Computed values

NiCo$_{8}$ [I4/mmm, tetragonal] was studied in r²SCAN, where its net moment equals 15.61 μB/formula unit.
Within r²SCAN, LuPdSn [P-62m] is found to have a magnetic moment per formula unit of 0.00 μB.
Within r²SCAN, ZnGaMoO4 [P4322] is found to have a total magnetic moment per formula unit of 0.00 μB.
C8H10O2S2 [P1] was studied in r2SCAN+D4, where its magnetic moment equals 0.00 μB per formula unit.
Within r²SCAN, Hf3Tc3ZnGe2 [P-62m] is found to have a total spin moment of 0.00 μB/formula unit.
MnRu4Si3 [I4/mmm] was studied in PBEsol, where its total magnetic moment equals 0.00 μB per formula unit.
NaKSO$_{4}$ [P3m1, trigonal] was studied in r2SCAN+rVV10, where its total spin moment per formula unit equals 0.00 μB.
indium monosulfide [C2/m, monoclinic] was studied in PBE, where its total spin moment per formula unit equals 0.00 μB.